Calculated properties

1. FeCo$_2$SbO$_6$ in R3: r2SCAN+U unit cell volume (hexagonal axes) 323.7 Å³, number of atoms in the cell 30
2. IrCo$_3$Mo$_{12}$ in Fm$\bar{3}$: DFT (PBEsol) cell volume 916.7 Å³, number of formula units Z 4
3. antiperovskite SnCa$_3$O in Pm$\bar{3}$m: r2SCAN meta-GGA unit cell volume 112.4 Å³, number of formula units Z 1
4. InSb$_2$O$_4$Br in P4/mmm: MACE-MPA-0 (machine-learned potential) cell volume 128.3 Å³, number of formula units Z 1
5. ordered ZnS$_{0.2}$Se$_{0.4}$Te$_{0.4}$ in R3m: DFT (PBE) unit cell volume (hexagonal axes, 30 atoms) 756.6 Å³, volume per atom 25.22 Å³
6. C15 Cr$_2$Ta: HSE06 hybrid DFT cell volume 323.2 Å³, number of formula units Z 8, volume per atom 13.47 Å³
7. Hf2FeSi in Pmmn: HSE06 hybrid DFT (remark: doubtful) conventional cell volume (Z = 2) 141.0 Å³, volume per atom 17.63 Å³
8. Sn$_2$InS$_6$ in P$\bar{3}$m1: r2SCAN+rVV10 cell volume V 205.3 Å³, number of atoms in the cell 9
9. Ga3PAs2 in Immm: DFT (PBEsol) cell volume 215.0 Å³, number of formula units Z 2
10. ZrGaF$_7$ in Cmme: r2SCAN meta-GGA volume of the unit cell 430.2 Å³, number of atoms in the cell 36
11. GaAlLaCaSi$_2$ in C2/m: vdW-DF3-opt2 cell volume V 529.9 Å³, number of atoms in the cell 24
12. matlockite-type BaFCl in P4/nmm: DFT (PBEsol) unit-cell volume 136.6 Å³, number of atoms in the cell 6, volume per atom 22.76 Å³
13. TiGeTeSe$_2$ in Pnma: r2SCAN+D4 unit cell volume 514.0 Å³, number of atoms in the cell 20
14. GeS$_2$ in P4$_2$/mnm: PET-OMat-S (machine-learned potential) cell volume V 125.2 Å³, number of formula units Z 2, volume per atom 20.87 Å³
15. RhLa$_2$As$_2$ in P6$_3$/mmc: r2SCAN+rVV10 cell volume 247.8 Å³, number of atoms in the cell 10
16. LuLaS$_2$ in R3m: PET-OMat-S (machine-learned potential) cell volume V (hexagonal axes, Z = 3) 272.3 Å³